compound & symmetry & system & method & energy relative to the R3m ordering with 20% unlike pairs [meV atom⁻¹] \\
\hline
W2S3Se & R3m & R3m order with 5% unlike pairs & PET-OMAD-S+D3(BJ) (machine-learned potential) & 2.219 \\